Calculated properties

Pt6MnZr (space group P4/mmm) by r²SCAN → net moment 0.6 μB/atom
Ga2Fe2Rh3Co (space group Fmmm) by r2SCAN+rVV10 → net moment 1.2 μB/atom